Simulation summary

Al2YSi2 [P-3m1] | r²SCAN | unit-cell volume (Z = 1): 99.93 Å³ | volume per atom: 19.99 Å³
hexagonal WSi2 [P6_222] | GGA-PBEsol | unit cell volume: 119.9 Å³ | number of atoms in the cell: 9
Y2CaGeCl4 [P-3m1] | r²SCAN | conventional cell volume: 223.5 Å³ | number of atoms in the cell: 8
IrAsSe [P21] | r2SCAN+rVV10 | unit-cell volume: 422.6 Å³ | number of formula units Z: 8
Cd4SeTe2S [Pm] | GGA-PBEsol | unit cell volume (8 atoms): 241.7 Å³ | volume per atom: 30.21 Å³
Cu2Sc3Mg [P4/mmm] | GGA-PBEsol | volume of the conventional unit cell: 112.3 Å³ | number of atoms in the cell: 6 | volume per atom: 18.72 Å³
SnBa3P3 [P2_1/c] | r2SCAN+rVV10 | unit-cell volume (28 atoms): 880.6 Å³
RuAlBi2O6 [R3] | GGA-PBE | cell volume V (hexagonal axes, Z = 3): 360.6 Å³
SnPb3Se2Te2 [Cm] | HSE | unit cell volume: 504.3 Å³ | number of atoms in the cell: 16
Cu2CrSe4 [Fmm2] | rev-vdW-DF2 | unit cell volume: 610.5 Å³ | number of atoms in the cell: 28
Ti6AuTe2 [P-62m] | SG4 | unit cell volume: 160.8 Å³ | number of atoms in the cell: 9
Sn2HgZnP3Sb [P1] | HSE | conventional cell volume: 208.5 Å³ | number of formula units Z: 1 | volume per atom: 26.06 Å³
GeSi5C6 [R3] | GGA-PBEsol | unit cell volume (hexagonal axes): 381.1 Å³ | number of atoms in the cell: 36 | volume per atom: 10.59 Å³
ZnAuPd [I4mm] | AM05 | unit cell volume (Z = 2): 88.94 Å³ | volume per atom: 14.82 Å³
C26H24N6O4 [P-1] | r2SCAN+rVV10 | unit cell volume (60 atoms): 548.4 Å³ | volume per atom: 9.140 Å³
Ag2CdGeO4 [I-4] | r²SCAN | unit cell volume (16 atoms): 222.9 Å³
InNaSb4 [Pnma] | r²SCAN | volume of the conventional unit cell: 801.8 Å³ | number of atoms in the cell: 24 | volume per atom: 33.41 Å³
MgSb2 [Cmce] | GGA-PBEsol | unit cell volume: 1005 Å³ | number of formula units Z: 12 | volume per atom: 27.93 Å³
PtRuZrSc [I-4m2] | r²SCAN | conventional cell volume: 139.8 Å³ | number of formula units Z: 2 | volume per atom: 17.47 Å³
NbRb3SeSTe2 [Cm] | GGA-PBEsol | unit cell volume (16 atoms): 607.2 Å³
CaNi2Cd3 [Cmcm] | GGA-PBE | unit cell volume (Z = 4): 471.6 Å³
Tl3CdNa4 [P-4m2] | GGA-PBE | cell volume (8 atoms): 218.7 Å³ | volume per atom: 27.34 Å³
AgBO2 [C2/m] | HSE | unit cell volume: 203.5 Å³ | number of formula units Z: 4 | volume per atom: 12.72 Å³
Mg4ZnS4Te [Imm2] | HSE | volume of the conventional unit cell: 480.3 Å³ | number of formula units Z: 2 | volume per atom: 24.02 Å³